compound & symmetry & method & atomic volume [Å³/atom] \\
\hline
CsTlCd2Sb2 & P-3m1 & MACE-MPA-0 (machine-learned potential) & 35.6 \\